{"compound": "TbInF4", "space_group": "Cm", "method": "r2SCAN", "ρ [g cm⁻³]": 5.72, "E_hull (compound itself excluded from the hull) [meV atom⁻¹]": 129}
{"compound": "W6O15N", "space_group": "Pm", "method": "PBEsol", "ρ [g cm⁻³]": 7.68, "E_hull (compound itself excluded from the hull) [meV atom⁻¹]": 36, "total DOS at the Fermi energy [per eV per atom]": 0.27}
{"compound": "LiCuSb", "space_group": "P3m1", "system": "no spin", "method": "r2SCAN", "ρ [g cm⁻³]": 5.94, "total DOS at the Fermi energy [per eV per atom]": 0.186}
{"compound": "MgHgZnSe3", "space_group": "Cm", "method": "r2SCAN", "ρ [g cm⁻³]": 5.608, "average distance from each atom to its closest neighbor [Å]": 2.509, "cell length a [Å]": 13.88, "b [Å]": 4.182, "c [Å]": 5.944, "β (conventional cell) [deg]": 115.2}
{"compound": "Lu2H2ClI3", "space_group": "P3m1", "method": "HSE06+D3", "ρ [g cm⁻³]": 6.541, "average distance from each atom to its closest neighbor [Å]": 2.603, "cell length a [Å]": 3.853, "c [Å]": 15.17, "average nearest-neighbor distance at the 3-coordinate Lu site [Å]": 2.225}
{"compound": "SrAgPdF6", "space_group": "P-31c", "method": "r2SCAN", "ρ [g cm⁻³]": 5.13}
{"compound": "Co2Sn2Ge", "space_group": "P-3m1", "method": "r2SCAN", "ρ [g cm⁻³]": 6.23, "E_hull (compound itself excluded from the hull) [meV atom⁻¹]": 82, "cohesive energy of the solid [eV/atom]": 3.93, "total DOS at the Fermi energy [per eV per atom]": 0.33}
{"compound": "amorphous Se0.46S0.31Ge0.23", "method": "r2SCAN+rVV10", "remark": "a learned potential made the glass", "mass density [g cm⁻³]": 3.51}
{"compound": "CdHgZn2Te4", "space_group": "P3m1", "method": "r2SCAN", "ρ [g cm⁻³]": 6.207, "average distance from each atom to its closest neighbor [Å]": 2.718, "cell length a [Å]": 4.462, "c [Å]": 14.80, "average nearest-neighbor distance at the 4-coordinate Te site [Å]": 2.750}
{"compound": "Y5Mg4Ru", "space_group": "P4/mmm", "method": "r2SCAN", "ρ [g cm⁻³]": 4.12}
{"compound": "Na2InAlTe4", "space_group": "Pc", "method": "r2SCAN+rVV10", "ρ [g cm⁻³]": 4.08, "cohesive energy of the solid [eV/atom]": 3.08}
{"compound": "TiFe6Al6", "space_group": "Immm", "method": "r2SCAN", "ρ [g cm⁻³]": 5.19, "E_hull (compound itself excluded from the hull) [meV atom⁻¹]": -1, "cohesive energy of the solid [eV/atom]": 4.47, "total DOS at the Fermi energy [per eV per atom]": 0.36}
{"compound": "CsZnAlF6", "space_group": "Pnma", "method": "r2SCAN", "ρ [g cm⁻³]": 4.38, "E_hull (compound itself excluded from the hull) [meV atom⁻¹]": -39, "cohesive energy of the solid [eV/atom]": 4.56}
{"compound": "HfSe", "space_group": "P-6m2", "method": "r2SCAN", "ρ [g cm⁻³]": 11.06, "cohesive energy of the solid [eV/atom]": 5.78, "total DOS at the Fermi energy [per eV per atom]": 0.063}
{"compound": "Zn2GaMoO5", "space_group": "P3m1", "method": "r2SCAN", "ρ [g cm⁻³]": 6.09, "E_hull (compound itself excluded from the hull) [meV atom⁻¹]": 107, "cohesive energy of the solid [eV/atom]": 4.61}
{"compound": "Pt2IrTeSe5", "space_group": "Pnma", "method": "r2SCAN", "ρ [g cm⁻³]": 8.64, "E_hull (compound itself excluded from the hull) [meV atom⁻¹]": 20, "cohesive energy of the solid [eV/atom]": 4.13}
{"compound": "Cs5AgI4", "space_group": "I4/mmm", "method": "r2SCAN", "ρ [g cm⁻³]": 3.635, "average distance from each atom to its closest neighbor [Å]": 3.866, "cell length a [Å]": 5.491, "c [Å]": 38.80, "average nearest-neighbor distance at the 6-coordinate I site [Å]": 3.885}
{"compound": "InZrSe2S", "space_group": "P-3m1", "method": "r2SCAN+D3", "ρ [g cm⁻³]": 5.09, "E_hull (compound itself excluded from the hull) [meV atom⁻¹]": 58}
{"compound": "Nd2CuO4-type La2PdO4", "lab value": "density 7.177 g/cm³ (powder, X-ray)", "method": "r2SCAN+rVV10", "ρ [g cm⁻³]": 7.24, "E_hull (compound itself excluded from the hull) [meV atom⁻¹]": 42, "cohesive energy of the solid [eV/atom]": 6.34, "total DOS at the Fermi energy [per eV per atom]": 0.38}
{"compound": "CuMgHg2GaTe5", "space_group": "C2221", "method": "r2SCAN+rVV10", "ρ [g cm⁻³]": 6.37, "E_hull (compound itself excluded from the hull) [meV atom⁻¹]": 27, "cohesive energy of the solid [eV/atom]": 2.67}
{"compound": "amorphous Mo0.52W0.33B0.15", "method": "r2SCAN", "remark": "a learned potential made the glass", "mass density [g cm⁻³]": 12.7}
{"compound": "Sn3VO5", "space_group": "Pmmn", "method": "r2SCAN+U+rVV10", "ρ [g cm⁻³]": 6.12, "E_hull (compound itself excluded from the hull) [meV atom⁻¹]": 285, "total DOS at the Fermi energy [per eV per atom]": 0.11}
{"compound": "Ti6Pd16Si7", "space_group": "Fm-3m", "method": "r2SCAN", "ρ [g cm⁻³]": 8.55, "E_hull (compound itself excluded from the hull) [meV atom⁻¹]": 82, "cohesive energy of the solid [eV/atom]": 5.04, "total DOS at the Fermi energy [per eV per atom]": 0.52}
{"compound": "Y2AuS", "space_group": "Cmcm", "method": "PBEsol", "ρ [g cm⁻³]": 7.67, "E_hull (compound itself excluded from the hull) [meV atom⁻¹]": 17, "total DOS at the Fermi energy [per eV per atom]": 0.52}
{"compound": "Zn2GaO2N", "space_group": "Cmc21", "method": "r2SCAN+rVV10", "ρ [g cm⁻³]": 5.86, "E_hull (compound itself excluded from the hull) [meV atom⁻¹]": 19, "cohesive energy of the solid [eV/atom]": 4.12}
{"compound": "Zn24Ga23AlO24N24", "space_group": "Cm", "method": "r2SCAN", "ρ [g cm⁻³]": 5.81, "E_hull (compound itself excluded from the hull) [meV atom⁻¹]": 77, "cohesive energy of the solid [eV/atom]": 4.09}
{"compound": "sodium gadolinium sulfide", "space_group": "R-3m", "method": "r2SCAN", "ρ [g cm⁻³]": 4.38, "E_hull (compound itself excluded from the hull) [meV atom⁻¹]": -134, "cohesive energy of the solid [eV/atom]": 4.85}
{"compound": "Al2Ge", "space_group": "P21/m", "method": "r2SCAN", "ρ [g cm⁻³]": 3.66, "E_hull (compound itself excluded from the hull) [meV atom⁻¹]": 124, "cohesive energy of the solid [eV/atom]": 3.56, "total DOS at the Fermi energy [per eV per atom]": 0.26}
{"compound": "amorphous Co0.64B0.15Fe0.12Zr0.09", "method": "r2SCAN", "remark": "a learned potential made the glass", "mass density [g cm⁻³]": 8.06}
{"compound": "SrCdYTaO6", "space_group": "F-43m", "method": "HSE06", "ρ [g cm⁻³]": 6.756, "average distance from each atom to its closest neighbor [Å]": 2.162, "cell length a [Å]": 8.225, "average nearest-neighbor distance at the 6-coordinate Cd site [Å]": 2.164}
{"compound": "MnP-type IrSi", "space_group": "Pnma", "lab value": "density 13.1 g/cm³", "method": "r2SCAN+rVV10", "ρ [g cm⁻³]": 13.05, "E_hull (compound itself excluded from the hull) [meV atom⁻¹]": -31, "cohesive energy of the solid [eV/atom]": 6.93, "total DOS at the Fermi energy [per eV per atom]": 0.34}
{"compound": "amorphous Si37Al29Sr27Ti7 oxynitride with 34% N", "method": "a learned potential", "mass density [g cm⁻³]": 3.381, "number density [atoms/nm³]": 72.662, "average cation CN": 4.904}